Computed values

compound; symmetry; system; theory; result
IrC6N6H3; P-31m, #162; -; DD-RSH-CAM; calculated Eg^dir 9.300 eV
CuPt5; P-62m, #189; shear strain of +3.6% between the [0001] and [1-100] directions; HSEsol; "density of states within about 0.2 eV of the Fermi energy 1.162 states/eV per atom; E(ε) − E(0) 2.323 meV atom⁻¹; shearing stress (τ) 1.310 GPa"